Simulation summary

[GGA-PBEsol] Al1 Ni1 O6 Y2 in #148 (remark: another spin order may be lower): net magnetic moment = 1.0 μB/formula unit
[r2SCAN meta-GGA] YPtAl2 in Cmcm: net magnetic moment = 0.00 μB/formula unit
[r2SCAN meta-GGA] SrRhSb in Pnma: net magnetic moment = 0.00 μB/formula unit
[DFT-LDA] MgCu2F6 in P-31m (remark: another spin order may be lower): net magnetic moment = 2.00 μB/formula unit
[r2SCAN+D4] AlTeBr3Cl4 in R3: net magnetic moment = 0.00 μB/formula unit
[r2SCAN meta-GGA] BaCaMgWN4 in P21/m: net magnetic moment = 0.00 μB/formula unit
[HSE06 hybrid DFT] Cr1 Mn1 O8 Sb2 in #65 (remark: other calculations of this phase find no net moment): net magnetic moment = 7.00 μB/formula unit
[WC] Mn2 Zr1 in #227: net magnetic moment = 1.67 μB/formula unit